First-principles data

## diantimony pentoxide (space group Fdd2)
PET-OMAD-S (machine-learned potential) results
conventional cell volume: 813.1 Å³
number of atoms in the cell: 56
volume per atom: 14.52 Å³

## cubic potassium cesium antimonide
MS2 results
unit-cell volume: 643.1 Å³
number of atoms in the cell: 16

## In4AsP3 (space group Pm)
GFN1-xTB (tight binding) results
volume of the conventional unit cell: 215.5 Å³
number of formula units Z: 1
volume per atom: 26.94 Å³

## Ca3SnPb2Hg3O6Cl6 (space group Cm)
HSE results
unit cell volume (Z = 2): 879.9 Å³

## Mo2CrS2Se4 (space group P3m1)
rVV10 results
remark: not the ground state; doubtful
unit cell volume (9 atoms): 182.3 Å³
volume per atom: 20.26 Å³

## GeAs2Se5 (space group P21/c)
r2SCAN+rVV10 results
volume of the unit cell: 827.5 Å³
number of atoms in the cell: 32

## NbMoAlC (space group P-6m2)
r²SCAN results
cell volume: 111.1 Å³
number of atoms in the cell: 8

## Hf3Sn2 (space group P4/mbm)
optB86b-vdW results
cell volume: 218.1 Å³
number of atoms in the cell: 10
volume per atom: 21.81 Å³

## TiNbWAl (space group I4/mmm)
GGA-PBEsol results
cell volume (Z = 4): 258.6 Å³
volume per atom: 16.16 Å³

## ZrCd2Sb (space group I-4m2)
r²SCAN results
unit cell volume (Z = 2): 176.2 Å³

## Ra3In2O6 (space group I4/mmm)
r²SCAN results
unit cell volume (22 atoms): 404.6 Å³
volume per atom: 18.39 Å³

## Mo3B4 (space group Immm)
PET-OMat-S (machine-learned potential) results
unit cell volume (Z = 2): 135.6 Å³